| Formula | Space group | Functional | Remark | Unit cell volume [Å³] | Number of atoms in the cell |
|---|---|---|---|---|---|
| ZrCo7Si8 | Pmmm | MACE-MPA-0 (machine-learned potential) | doubtful: it relaxed to a cell whose proportions differ from the given one's by over 8% | 187.3 | 16 |